Calculated properties

Formula & Symmetry & Case & Functional & Remark & Result \\
\hline
Sc4Ru2ZnSn & R-3m & 119Sn Mössbauer spectrum & r²SCAN & - & Sn isomer shift δ (vs. CaSnO$_3$ or SnO$_2$) 1.73 mm/s; quadrupolar splitting for Sn -0.05 mm/s; Sn-site V$_{zz}$ 0.58 ×10²¹ V/m²; EFG asymmetry (Sn) 0.00 \\
tetragonal Zn$_2$RuY$_3$ & P4/mmm & - & optB88-vdW & - & DOS within ~0.2 eV of E$_F$ 0.816 states/eV per atom \\
tetragonal Ni$_{14}$WTa & P4/mmm & - & r²SCAN & - & Ta magnetic moment -0.05 Bohr magnetons; W magnetic moment -0.06 Bohr magnetons \\
rhombohedral GeSb$_2$Te$_4$(0001)/SiC(100) [F$\bar{4}$3m], fit 2 & - & - & r²SCAN+rVV10 with HSE06 band edges & - & valence-band offset (film minus the substrate) 2.13 eV; conduction-band offset (film minus the substrate) 0.131 eV \\
La2CoAl4Ge2 & I4/mmm & - & r²SCAN & - & absorptive part of the interband relative permittivity at 0.5 eV 14; absorptive part of the interband relative permittivity at 0.75 eV 18; absorptive part of the interband relative permittivity at 1 eV 23; absorptive part of the interband relative permittivity at 1.25 eV 25; absorptive part of the interband relative permittivity at 1.5 eV 20; absorptive part of the interband relative permittivity at 2 eV 16 \\
rhombohedral ZnAuAg$_2$Ca$_4$ & R$\bar{3}$m & - & r²SCAN & - & absorptive part of the interband relative permittivity at 3 eV 5.6; absorptive part of the interband relative permittivity at 5 eV 4.1 \\
monoclinic Zr$_2$P$_4$O$_{11}$F$_6$ & P2$_1$/m & - & HSE06 & - & calculated band gap 6.1 eV \\
tetragonal Sr$_5$Si$_3$ & I4/mcm & - & HSE06 with spin–orbit coupling & - & S (undoped, 300 K) 41 uV/K; S (undoped, 600 K) 24 uV/K; S (undoped, 900 K) 1 uV/K \\
AgSeO3 & P21/m & +4.5% biaxial strain in the (001) plane, other dimensions held & MACE-MPA-0 (machine-learned potential) & - & energy relative to the unstrained structure 18.25 meV/atom; mean in-plane normal stress in the tension-positive convention 3.965 GPa \\
orthorhombic InTi & Pmma & - & TM & - & E$_f$ -0.2 eV per atom \\
rhombohedral Nb$_7$Sr$_6$O$_{21}$ & R$\bar{3}$ & - & PBEsol+DMFT at 600 K & - & magnetic-ion character at the poorer band edge in DMFT, set to 0 if gapless or if a wide band determines the gap 0.00 % \\
erbium copper aluminum silicide (Er$_3$CuAl$_3$Si$_2$) & P-62m & - & r²SCAN & - & E$_f$ -0.7 eV per atom \\
monoclinic Ga$_2$Rb$_2$Se$_3$ & C2/m & - & r²SCAN & - & r2SCAN band gap without spin-orbit coupling 1.63 eV \\
rhombohedral CuSrGe$_2$ & R$\bar{3}$m & - & r²SCAN & - & room-temperature resistivity 25 μΩ cm \\
tetragonal LaAsTe & P4/nmm & - & r²SCAN+rVV10 & - & wavelength of the reflectance dip 540 nm; R at the reflectance dip 20 % \\
tetragonal AlNi$_4$Y$_2$Si$_3$ & P$\bar{4}$m2 & +1.6% biaxial strain in the (001) plane, other dimensions held & BEEF-vdW & doubtful & DOS within ~0.2 eV of E$_F$ 0.550 states/eV per atom \\
cubic IrFe$_3$N & Pm$\bar{3}$m & - & r²SCAN+rVV10 & - & average volume per atom 11 Å³/atom \\
cubic CsF(100)/cubic BaF$_2$(110) & - & - & r²SCAN+rVV10 & - & interface separation energy 0.574 J/m²; minimum distance across the interface d$_{min}$ 2.69 Å; interfacial dipole -0.306 eV \\
Fm-3m BaF2(110) on F-43m NbFeSb(110) & - & - & r²SCAN+rVV10 & - & interface separation energy 0.96 J/m²; minimum distance across the interface d$_{min}$ 2.12 Å; interfacial dipole -2.35 eV \\
Mg3Cd3Zn2O8 & Amm2 & neutral Zn vacancy, 32-atom cell & PBEsol & doubtful: the moment doesn't fit the electron count, so bands are partly filled on this k-mesh & total magnetic moment per cell 0.848 Bohr magnetons; maximum atom-resolved spin moment 0.135 Bohr magnetons \\
Ga2Se2S & Cc & - & r²SCAN & - & centroid of the Ga-projected phonon DOS 175 cm^-1; centroid of the Se-projected phonon DOS 155 cm^-1; centroid of the S-projected phonon DOS 240 cm^-1 \\
monoclinic Mn$_7$Hf$_2$ & C2/m & - & r²SCAN & - & μ_0M_s 0.16 T; spin polarization at E$_F$ -20 % \\
orthorhombic Ni$_{13}$Yb$_4$C$_4$ & Cmmm & - & r²SCAN & - & C 2p PDOS per atom integrated over occupied states 3.4; E$_F$-referenced center of mass of the occupied C 2p partial DOS -5.48 eV \\
Li3BN2 & P21/c & N vacancy, site 4e at 0.49 0.2 0.13 & DD-RSH-CAM & further charges may be stable & (+1/0) CTL above the VBM 4.33 eV; (+1/0) CTL below the CBM 1.59 eV; (0/−1) CTL above the VBM 5.04 eV; (0/−1) CTL below the CBM 0.88 eV; (−1/−2) CTL above the VBM 5.58 eV; (−1/−2) CTL below the CBM 0.34 eV \\
tetragonal Ga$_2$GeTe & I$\bar{4}$2d & (110) surface plane, 8.4 Å film & PBEsol & - & γ$_{surf}$ 0.6 J/m² \\
monoclinic Zn$_{11}$AgLa & C2/m & - & r²SCAN & - & C11 138 GPa; C12 59.3 GPa; C13 59.9 GPa; C22 148 GPa; C23 61.6 GPa; C33 151 GPa \\
Zn3BiI3 & Pm & - & PET-OMAD-S (machine-learned potential) & - & average volume per atom 35 Å³/atom \\
melt-quenched amorphous hafnium aluminum strontium oxynitride (Hf$_{0.53}$Al$_{0.34}$Sr$_{0.13}$O$_{0.746}$N$_{0.636}$) & - & - & r²SCAN+rVV10 & a learned potential made the glass; this method failed its lab check; its conductivities tend to be low & thermal conductivity at 100 K from Allen-Feldman theory 0.337 W m⁻¹ K⁻¹; thermal conductivity at 150 K from Allen-Feldman theory 0.460 W m⁻¹ K⁻¹; thermal conductivity at 200 K from Allen-Feldman theory 0.557 W m⁻¹ K⁻¹; thermal conductivity at 250 K from Allen-Feldman theory 0.631 W m⁻¹ K⁻¹; thermal conductivity at 400 K from Allen-Feldman theory 0.759 W m⁻¹ K⁻¹; thermal conductivity at 500 K from Allen-Feldman theory 0.801 W m⁻¹ K⁻¹ \\
In4Al2AsSb5 & P3m1 & +2% biaxial strain in the (0001) plane, other dimensions held & PBEsol & - & energy relative to the unstrained structure 8.710 meV/atom; mean in-plane normal stress in the tension-positive convention 2.104 GPa \\
hexagonal MgCsCl$_3$ & - & - & HSE06 & without LO-TO splitting & highest optical phonon frequency at Γ 374 cm^-1 \\
rhombohedral Ge$_4$Te$_3$Se & R3m & - & r²SCAN with spin–orbit coupling & The undoped crystal's own electrons and holes change the coefficient by 10 μV/K or more up to 10¹⁹ per cm³ at 600 K and up to 10²⁰ at 900 K, and the second set's often at heavier doping and lower temperature too. Those values hang on the gap, and on giving electrons and holes the same relaxation time. r2SCAN usually makes a gap too narrow. HSE06 gives these bands a gap of 0.42 eV & Seebeck coefficient at zero doping and 300 K with 1/τ(E) ∝ DOS(E) -109 uV/K; Seebeck coefficient at zero doping and 600 K with 1/τ(E) ∝ DOS(E) -95 uV/K; Seebeck coefficient at zero doping and 900 K with 1/τ(E) ∝ DOS(E) -64 uV/K \\
orthorhombic BiPdBaSb & Cmcm & - & r²SCAN+rVV10 & - & average volume per atom 29 Å³/atom \\